Calculated properties

Crystal & Space group & Theory & Result \\
\hline
ZrFeIrGa & F-43m & hybrid DFT (HSE06) & theoretical VBM–CBM gap 0.0 eV \\
Cs$_2$In$_2$(Te$_4$O$_{10}$)(TeO$_3$)$_2$ & P$\bar{1}$ & r²SCANh & lattice parameter along the a axis 5.821 Å; unit-cell parameter b 7.840 Å; c 11.330 Å; lattice angle α 79.20 degrees; β 89.47 degrees; unit cell angle ∠(a, b) 70.24 degrees \\